compound, space group, system, theory, "barrier to splitting gaseous NH3 by a learned potential, which relaxed the structures [eV]", "barrier to splitting adsorbed NH3 by a learned potential, which relaxed the structures [eV]"
BaLa2Al2Si2, Immm, (001) surface, "PET-MAD (on structures that it relaxed, not DFT)", 0.00, 0.56